Simulation summary

Fe2TiSn (space group P4/mmm, no. 123) by DFT (r2SCAN) → bandwidth of hyperbolic dispersion 0.00 eV, average interband contribution to Im(ε) in the 800–2500 nm range 34